DFT results

Compound & Space group & Case & Theory & Result \\
\hline
Ta₄NbGe₃ & No. 140 & (310)-oriented surface & r²SCAN & γ_surf 2.22 J/m2 \\
BaTiO3 & P-3m1 & - & r²SCAN & closest Ti–O contact distance 1.94 angstrom; closest Ba–O contact distance 2.78 angstrom \\